DFT results

formula	space group	theory	result
BaPd2Se4	P21/m	r²SCAN+rVV10	5p orbital population per Ba atom (occupied states) 6.0; normalized first moment of the occupied Ba 5p projected density of states about the VBM -12.84 eV; 4d orbital population per Pd atom (occupied states) 9.0; normalized first moment of the occupied Pd 4d projected density of states about the VBM -2.48 eV; 4p orbital population per Se atom (occupied states) 4.6; normalized first moment of the occupied Se 4p projected density of states about the VBM -2.79 eV
orthorhombic intermetallic V12Fe3Co	Pmmm	r²SCAN	3d orbital population per V atom (occupied states) 4.0; V 3d-band center vs. E_F (occupied states) -1.76 eV; 3d orbital population per Fe atom (occupied states) 6.8; Fe 3d-band center vs. E_F (occupied states) -2.20 eV; 3d orbital population per Co atom (occupied states) 7.8; Co 3d-band center vs. E_F (occupied states) -2.20 eV
Sr3Pd4Zn2	C2/m	r²SCAN	4d orbital population per Pd atom (occupied states) 9.7; Pd 4d-band center vs. E_F (occupied states) -2.67 eV; 3d orbital population per Zn atom (occupied states) 10; Zn 3d-band center vs. E_F (occupied states) -7.22 eV
monoclinic scandium carbide Sc4C7	P2_1/c	r²SCAN	3d orbital population per Sc atom (occupied states) 1.6; Sc 3d-band center vs. E_F (occupied states) -3.04 eV; 2p orbital population per C atom (occupied states) 3.3; C 2p-band center vs. E_F (occupied states) -4.24 eV
tetragonal thallium bismuth chloride Tl3BiCl6	P4_2/m	r²SCAN+rVV10	6s orbital population per Tl atom (occupied states) 1.9; normalized first moment of the occupied Tl 6s projected density of states about the VBM -3.16 eV; 6p orbital population per Tl atom (occupied states) 0.7; 6s orbital population per Bi atom (occupied states) 2.0; normalized first moment of the occupied Bi 6s projected density of states about the VBM -8.97 eV; 6p orbital population per Bi atom (occupied states) 1.8
monoclinic CsBa(CO3)2	C2/c	r²SCAN	5p orbital population per Cs atom (occupied states) 6.0; Cs 5p-band center vs. E_F (occupied states) -6.37 eV; 5p orbital population per Ba atom (occupied states) 5.9; Ba 5p-band center vs. E_F (occupied states) -10.83 eV; 2p orbital population per C atom (occupied states) 1.3; C 2p-band center vs. E_F (occupied states) -5.85 eV
Mg2PtIn	P63/mmc	r²SCAN	5d orbital population per Pt atom (occupied states) 9.3; Pt 5d-band center vs. E_F (occupied states) -3.46 eV; 5s orbital population per In atom (occupied states) 1.5; In 5s-band center vs. E_F (occupied states) -5.95 eV; 5p orbital population per In atom (occupied states) 2.9; In 5p-band center vs. E_F (occupied states) -2.93 eV
rhombohedral intermetallic Y4RhIr2	R-3m	r²SCAN	4d orbital population per Y atom (occupied states) 2.0; Y 4d-band center vs. E_F (occupied states) -2.33 eV; 4d orbital population per Rh atom (occupied states) 8.4; Rh 4d-band center vs. E_F (occupied states) -2.27 eV; 5d orbital population per Ir atom (occupied states) 8.1; Ir 5d-band center vs. E_F (occupied states) -2.55 eV
hexagonal Zr6PTe2	P-62m	r²SCAN	5p orbital population per Te atom (occupied states) 4.2; Te 5p-band center vs. E_F (occupied states) -5.19 eV
tetragonal intermetallic ScZr2Cu3	P4/mmm	r²SCAN	3d orbital population per Sc atom (occupied states) 1.9; Sc 3d-band center vs. E_F (occupied states) -1.93 eV; 4d orbital population per Zr atom (occupied states) 3.3; Zr 4d-band center vs. E_F (occupied states) -2.00 eV; 3d orbital population per Cu atom (occupied states) 9.7; Cu 3d-band center vs. E_F (occupied states) -3.37 eV
trigonal intermetallic Ti3VIn2	P-3m1	r²SCAN	5p orbital population per In atom (occupied states) 2.7; In 5p-band center vs. E_F (occupied states) -2.65 eV
Rb2BiCu3F12	C2/m	r²SCAN+U	3d orbital population per Cu atom (occupied states) 8.9; normalized first moment of the occupied Cu 3d projected density of states about the VBM -3.28 eV; 2p orbital population per F atom (occupied states) 5.7; normalized first moment of the occupied F 2p projected density of states about the VBM -2.43 eV